First-principles data

Calculations on LiMg2InTe4 in I-42m with derived from AMSET without the carriers' screening of phonons (r2SCAN's bands fitted to HSE06's, with spin-orbit coupling), and from the phonons' Boltzmann equation (r2SCAN+rVV10) yield a peak figure of merit with holes at 600 K for the lattice scaled from 300 K of 0.196.